formula & space group & case & theory & result \\
\hline
baddeleyite-type TaON & - & C(N) defect & r2SCAN with HSE06 band edges & unpaired-spin count for q = +3 0.00; unpaired-spin count for q = +2 1; unpaired-spin count for q = +1 0.00; unpaired-spin count for q = -1 0.00 \\
NiC2O4 & P21/c & - & r2SCAN+U and HSE06 & static dielectric constant κ 6 \\